Within WC, a (110) slab of Hf3Pd5 intermetallic in P4/mmm (slab thickness = 12.0 Å) is found to have a WF of 3.97 eV.